Simulation summary

| Crystal | Space group | System | Functional | Remark | Result |
|---|---|---|---|---|---|
| monoclinic CdSO₄·H₂O | P2₁/c, no. 14 | substitutional nitrogen on the oxygen site (N(O)), atomic position 4e: 0.28, 0.1, 0.23 | r2SCAN with HSE06 band edges | - | ZPL energy for electron capture by the 0 charge state 3.50 eV; Franck-Condon shift d$_{FC}$ for capture of an electron by a center of charge 0 1.29 eV; average phonon energy for electron capture in charge state 0 91 meV; classical electron capture barrier for charge state 0 0.95 eV; emission peak energy for radiative electron capture in charge state 0 2.21 eV; PL FWHM (300 K, electron capture, initial charge 0) 0.83 eV |
| MgBeSn$_{2}$P$_{4}$ | I$\bar{4}$ | $\mathrm{O_{P}}$ defect | r2SCAN with HSE06 band edges | - | ZPL energy for electron capture by the 0 charge state 1.00 eV; Franck-Condon shift d$_{FC}$ for capture of an electron by a center of charge 0 0.48 eV; average phonon energy for electron capture in charge state 0 28 meV; Huang–Rhys factor S (lower bound, electron capture, q = 0) 16.8; classical electron capture barrier for charge state 0 0.14 eV; emission peak energy for radiative electron capture in charge state 0 0.52 eV |
| chalcopyrite magnesium germanium arsenide | - | $\mathrm{O_{As}}$ defect | hybrid DFT (HSE06) | - | E$_{ZPL}$ (hole capture, initial charge -1) 0.76 eV; Franck-Condon shift d$_{FC}$ for capture of a hole by a center of charge -1 0.46 eV; mean energy of the phonons coupled to hole capture by a centre of charge -1 21 meV; Huang–Rhys factor (lower bound) for hole capture in the -1 charge state 21.6; classical hole capture barrier (q = -1) 0.05 eV |
| 4H-silicon carbide | - | $\mathrm{Si_{C}}$ defect, site 2a at 0 0 0.19 | hybrid DFT (HSE06) | - | ZPL energy for electron capture by the +1 charge state 2.81 eV; Franck-Condon shift d$_{FC}$ for capture of an electron by a center of charge +1 0.37 eV; average phonon energy for electron capture in charge state +1 87 meV; Huang–Rhys factor S (lower bound, electron capture, q = +1) 4.3; classical electron capture barrier for charge state +1 4.02 eV; emission peak energy for radiative electron capture in charge state +1 2.44 eV |
| 2H-tin disulfide | - | $\mathrm{S_{Sn}}$ defect | r2SCAN+rVV10 with HSE06 band edges | further charges may be stable | ZPL energy for electron capture by the +1 charge state 2.02 eV; Franck-Condon shift d$_{FC}$ for capture of an electron by a center of charge +1 0.27 eV; average phonon energy for electron capture in charge state +1 33 meV; Huang–Rhys factor S (lower bound, electron capture, q = +1) 8.3; classical electron capture barrier for charge state +1 2.82 eV; emission peak energy for radiative electron capture in charge state +1 1.75 eV |
| Ba$_{3}$Hf$_{2}$O$_{7}$ | I4/mmm | $\mathrm{Hf_{Ba}}$ defect, site 4e at 0 0 0.19 | r2SCAN with HSE06 band edges | further charges may be stable | E$_{ZPL}$ (hole capture, initial charge +1) 4.36 eV; Franck-Condon shift d$_{FC}$ for capture of a hole by a center of charge +1 1.91 eV; mean energy of the phonons coupled to hole capture by a centre of charge +1 35 meV; Huang–Rhys factor (lower bound) for hole capture in the +1 charge state 54.3; classical hole capture barrier (q = +1) 0.78 eV; emission peak energy for radiative hole capture in charge state +1 2.44 eV |
| tetragonal zircon bismuth vanadate | I4$_{1}$/amd | vanadium self-interstitial | r2SCAN with HSE06 band edges | further charges may be stable | ZPL energy for electron capture by the +4 charge state 1.99 eV; Franck-Condon shift d$_{FC}$ for capture of an electron by a center of charge +4 0.71 eV; average phonon energy for electron capture in charge state +4 75 meV; Huang–Rhys factor S (lower bound, electron capture, q = +4) 9.5; emission peak energy for radiative electron capture in charge state +4 1.28 eV |
| WOF$_{4}$ (tungsten oxytetrafluoride) | I4 | $\mathrm{Cl_{O}}$ defect | r2SCAN+rVV10 with HSE06 band edges | further charges may be stable | E$_{ZPL}$ (hole capture, initial charge 0) 3.58 eV; Franck-Condon shift d$_{FC}$ for capture of a hole by a center of charge 0 0.73 eV; mean energy of the phonons coupled to hole capture by a centre of charge 0 93 meV; Huang–Rhys factor (lower bound) for hole capture in the 0 charge state 7.9; classical hole capture barrier (q = 0) 2.75 eV; emission peak energy for radiative hole capture in charge state 0 2.84 eV |
| Rb$_{2}$TbScTe$_{4}$ | P2/m | $\mathrm{V_{Sc}}$ defect | r2SCAN+rVV10 with HSE06 band edges | further charges may be stable | ZPL energy for electron capture by the -2 charge state 0.76 eV; Franck-Condon shift d$_{FC}$ for capture of an electron by a center of charge -2 0.27 eV; average phonon energy for electron capture in charge state -2 15 meV; Huang–Rhys factor S (lower bound, electron capture, q = -2) 17.9; classical electron capture barrier for charge state -2 0.23 eV; emission peak energy for radiative electron capture in charge state -2 0.49 eV |
| Ag2Al2SeS3 | C2 | F on Se's site | r2SCAN with HSE06 band edges | - | E$_{ZPL}$ (hole capture, initial charge -1) 1.71 eV; Franck-Condon shift d$_{FC}$ for capture of a hole by a center of charge -1 0.63 eV; mean energy of the phonons coupled to hole capture by a centre of charge -1 25 meV; Huang–Rhys factor (lower bound) for hole capture in the -1 charge state 24.9; classical hole capture barrier (q = -1) 0.46 eV; emission peak energy for radiative hole capture in charge state -1 1.08 eV |
| Sc$_{2}$In$_{4}$O$_{9}$ | P$\bar{3}$c1 | $\mathrm{V_{In}}$ defect, site 4d at 1/3 2/3 0.02 | r2SCAN with HSE06 band edges | further charges may be stable | ZPL energy for electron capture by the -2 charge state 2.10 eV; Franck-Condon shift d$_{FC}$ for capture of an electron by a center of charge -2 1.14 eV; average phonon energy for electron capture in charge state -2 56 meV; Huang–Rhys factor S (lower bound, electron capture, q = -2) 20.5; classical electron capture barrier for charge state -2 0.20 eV; emission peak energy for radiative electron capture in charge state -2 0.96 eV |
| ZnSb$_{2}$O$_{4}$ (zinc antimonite) | P4$_{2}$/mbc | $\mathrm{F_{O}}$ defect, site 8h at 0.14 0.4 0 | r2SCAN with HSE06 band edges | - | E$_{ZPL}$ (hole capture, initial charge 0) 3.13 eV; Franck-Condon shift d$_{FC}$ for capture of a hole by a center of charge 0 0.52 eV; mean energy of the phonons coupled to hole capture by a centre of charge 0 50 meV; Huang–Rhys factor (lower bound) for hole capture in the 0 charge state 10.3; classical hole capture barrier (q = 0) 3.33 eV; emission peak energy for radiative hole capture in charge state 0 2.62 eV |
| ScAsS3 | Pnma | As on S's site, site 4c at 0.3 0.25 0.21 | r2SCAN+rVV10 with HSE06 band edges | - | E$_{ZPL}$ (hole capture, initial charge -1) 1.04 eV; Franck-Condon shift d$_{FC}$ for capture of a hole by a center of charge -1 0.32 eV; mean energy of the phonons coupled to hole capture by a centre of charge -1 29 meV; Huang–Rhys factor (lower bound) for hole capture in the -1 charge state 11.2; classical hole capture barrier (q = -1) 0.41 eV; emission peak energy for radiative hole capture in charge state -1 0.72 eV |
| BaSi$_{6}$ON$_{8}$ | Imm2 | $\mathrm{K_{Ba}}$ defect | r2SCAN with HSE06 band edges | further charges may be stable | ZPL energy for electron capture by the 0 charge state 4.54 eV; Franck-Condon shift d$_{FC}$ for capture of an electron by a center of charge 0 0.94 eV; average phonon energy for electron capture in charge state 0 85 meV; Huang–Rhys factor S (lower bound, electron capture, q = 0) 11.1; classical electron capture barrier for charge state 0 3.47 eV; emission peak energy for radiative electron capture in charge state 0 3.61 eV |
| Hf3GeO8 | P-43m | Cr on Hf's site | r2SCAN with HSE06 band edges | - | ZPL energy for electron capture by the 0 charge state 3.86 eV; Franck-Condon shift d$_{FC}$ for capture of an electron by a center of charge 0 1.28 eV; average phonon energy for electron capture in charge state 0 59 meV; Huang–Rhys factor S (lower bound, electron capture, q = 0) 21.7; classical electron capture barrier for charge state 0 1.29 eV; emission peak energy for radiative electron capture in charge state 0 2.57 eV |
| BaSi$_{2}$O$_{5}$ (barium disilicate) | C2/c | $\mathrm{V_{Ba}}$ defect, site 8f at 0.16 0.45 0.44 | r2SCAN with HSE06 band edges | further charges may be stable | ZPL energy for electron capture by the -1 charge state 4.08 eV; Franck-Condon shift d$_{FC}$ for capture of an electron by a center of charge -1 1.47 eV; average phonon energy for electron capture in charge state -1 83 meV; classical electron capture barrier for charge state -1 1.16 eV; emission peak energy for radiative electron capture in charge state -1 2.61 eV; PL FWHM (300 K, electron capture, initial charge -1) 0.86 eV |
| baddeleyite (zirconia) | - | $\mathrm{Co_{Zr}}$ defect | r2SCAN with HSE06 band edges | - | ZPL energy for electron capture by the -1 charge state 2.80 eV; Franck-Condon shift d$_{FC}$ for capture of an electron by a center of charge -1 0.83 eV; average phonon energy for electron capture in charge state -1 69 meV; Huang–Rhys factor S (lower bound, electron capture, q = -1) 12.0; classical electron capture barrier for charge state -1 1.17 eV; emission peak energy for radiative electron capture in charge state -1 1.97 eV |
| Mg$_{5}$(BO$_{3}$)$_{3}$F | Pnma | $\mathrm{Si_{B}}$ defect, site 8d at 0.07 0.58 0.04 | r2SCAN with HSE06 band edges | - | E$_{ZPL}$ (hole capture, initial charge -1) 4.80 eV; Franck-Condon shift d$_{FC}$ for capture of a hole by a center of charge -1 1.78 eV; mean energy of the phonons coupled to hole capture by a centre of charge -1 103 meV; Huang–Rhys factor (lower bound) for hole capture in the -1 charge state 17.2; classical hole capture barrier (q = -1) 1.29 eV; emission peak energy for radiative hole capture in charge state -1 3.03 eV |
| rhombohedral aluminum fluoride | - | $\mathrm{H_{i}}$ defect | hybrid DFT (HSE06) | - | E$_{ZPL}$ (hole capture, initial charge 0) 6.86 eV; Franck-Condon shift d$_{FC}$ for capture of a hole by a center of charge 0 5.22 eV; emission peak energy for radiative hole capture in charge state 0 1.65 eV; free-to-bound emission linewidth at 300 K (hole capture in charge state 0) 1.29 eV |
| MgZnSeS | P3m1 | substitutional vanadium on the Mg site | r2SCAN with HSE06 band edges | - | E$_{ZPL}$ (hole capture, initial charge 0) 1.91 eV; Franck-Condon shift d$_{FC}$ for capture of a hole by a center of charge 0 0.55 eV; mean energy of the phonons coupled to hole capture by a centre of charge 0 28 meV; Huang–Rhys factor (lower bound) for hole capture in the 0 charge state 19.7; classical hole capture barrier (q = 0) 0.85 eV; emission peak energy for radiative hole capture in charge state 0 1.36 eV |
| Cs$_{4}$Mg$_{3}$H$_{10}$ | Cmce | $\mathrm{Cu_{Mg}}$ defect, site 4a at 0 0 0 | r2SCAN with HSE06 band edges | further charges may be stable | E$_{ZPL}$ (hole capture, initial charge -1) 2.60 eV; Franck-Condon shift d$_{FC}$ for capture of a hole by a center of charge -1 1.15 eV; mean energy of the phonons coupled to hole capture by a centre of charge -1 77 meV; classical hole capture barrier (q = -1) 0.46 eV; emission peak energy for radiative hole capture in charge state -1 1.45 eV; free-to-bound emission linewidth at 300 K (hole capture in charge state -1) 0.74 eV |
| ZnTi(BO3)2 | P21/c | Al on Ti's site | r2SCAN with HSE06 band edges | further charges may be stable | ZPL energy for electron capture by the 0 charge state 3.10 eV; Franck-Condon shift d$_{FC}$ for capture of an electron by a center of charge 0 1.14 eV; average phonon energy for electron capture in charge state 0 90 meV; Huang–Rhys factor S (lower bound, electron capture, q = 0) 12.6; classical electron capture barrier for charge state 0 0.84 eV; emission peak energy for radiative electron capture in charge state 0 1.96 eV |
| Pb$_{2}$Ti$_{3}$O$_{8}$ | C2/m | $\mathrm{Cr_{Ti}}$ defect, site 4h at 0 0.26 0.5 | r2SCAN+rVV10 with HSE06 band edges | - | ZPL energy for electron capture by the 0 charge state 2.01 eV; Franck-Condon shift d$_{FC}$ for capture of an electron by a center of charge 0 0.93 eV; average phonon energy for electron capture in charge state 0 69 meV; Huang–Rhys factor S (lower bound, electron capture, q = 0) 13.5; classical electron capture barrier for charge state 0 0.31 eV; emission peak energy for radiative electron capture in charge state 0 1.08 eV |
| Mg$_{3}$CdTe$_{4}$ | P$\bar{4}$3m | $\mathrm{Ni_{Mg}}$ defect | hybrid DFT (HSE06) | - | E$_{ZPL}$ (hole capture, initial charge -1) 1.70 eV; Franck-Condon shift d$_{FC}$ for capture of a hole by a center of charge -1 0.21 eV; mean energy of the phonons coupled to hole capture by a centre of charge -1 23 meV; Huang–Rhys factor (lower bound) for hole capture in the -1 charge state 9.0; classical hole capture barrier (q = -1) 2.65 eV; emission peak energy for radiative hole capture in charge state -1 1.49 eV |
| chalcopyrite cadmium silicon arsenide | - | $\mathrm{Si_{i}}$ defect | r2SCAN with HSE06 band edges | - | E$_{ZPL}$ (hole capture, initial charge 0) 0.73 eV; Franck-Condon shift d$_{FC}$ for capture of a hole by a center of charge 0 0.20 eV; mean energy of the phonons coupled to hole capture by a centre of charge 0 20 meV; Huang–Rhys factor (lower bound) for hole capture in the 0 charge state 9.9; classical hole capture barrier (q = 0) 0.35 eV; emission peak energy for radiative hole capture in charge state 0 0.53 eV |
| olivine-type calcium orthogermanate | - | $\mathrm{Ca_{i}}$ defect | r2SCAN with HSE06 band edges | further charges may be stable | E$_{ZPL}$ (hole capture, initial charge 0) 3.91 eV; Franck-Condon shift d$_{FC}$ for capture of a hole by a center of charge 0 2.33 eV; emission peak energy for radiative hole capture in charge state 0 1.57 eV; free-to-bound emission linewidth at 300 K (hole capture in charge state 0) 0.88 eV |
| berlinite (aluminum phosphate) | - | $\mathrm{N_{O}}$ defect, site 6c at 0.16 0.74 0.78 | r2SCAN with HSE06 band edges | - | ZPL energy for electron capture by the 0 charge state 4.00 eV; Franck-Condon shift d$_{FC}$ for capture of an electron by a center of charge 0 1.31 eV; average phonon energy for electron capture in charge state 0 99 meV; Huang–Rhys factor S (lower bound, electron capture, q = 0) 13.3; emission peak energy for radiative electron capture in charge state 0 2.69 eV |
| chalcopyrite InGaP$_{2}$ | I$\bar{4}$2d | $\mathrm{Mn_{Ga}}$ defect | r2SCAN with HSE06 band edges | further charges may be stable | ZPL energy for electron capture by the 0 charge state 1.29 eV |
| Hf$_{3}$SnO$_{8}$ | P2 | $\mathrm{Fe_{Hf}}$ defect, site 1c at 0.5 0.5 0 | r2SCAN with HSE06 band edges | further charges may be stable | ZPL energy for electron capture by the 0 charge state 3.87 eV; Franck-Condon shift d$_{FC}$ for capture of an electron by a center of charge 0 1.13 eV; average phonon energy for electron capture in charge state 0 76 meV; Huang–Rhys factor S (lower bound, electron capture, q = 0) 14.8; classical electron capture barrier for charge state 0 1.67 eV; emission peak energy for radiative electron capture in charge state 0 2.75 eV |
| Al2S3 | I41/amd | S on Al's site, site 16h at 0 0.02 0.67 | r2SCAN with HSE06 band edges | - | E$_{ZPL}$ (hole capture, initial charge -1) 1.40 eV |
| calcite-type InBO3 | R-3c | Mg on In's site | r2SCAN with HSE06 band edges | further charges may be stable | ZPL energy for electron capture by the 0 charge state 3.48 eV; Franck-Condon shift d$_{FC}$ for capture of an electron by a center of charge 0 1.17 eV; average phonon energy for electron capture in charge state 0 88 meV; Huang–Rhys factor S (lower bound, electron capture, q = 0) 13.2; classical electron capture barrier for charge state 0 1.14 eV; emission peak energy for radiative electron capture in charge state 0 2.31 eV |
| tetragonal magnesium fluoride | - | $\mathrm{Zn_{Mg}}$ defect | r2SCAN with HSE06 band edges | - | ZPL energy for electron capture by the +1 charge state 7.32 eV; Franck-Condon shift d$_{FC}$ for capture of an electron by a center of charge +1 1.76 eV; average phonon energy for electron capture in charge state +1 67 meV; Huang–Rhys factor S (lower bound, electron capture, q = +1) 26.4; classical electron capture barrier for charge state +1 4.37 eV; emission peak energy for radiative electron capture in charge state +1 5.55 eV |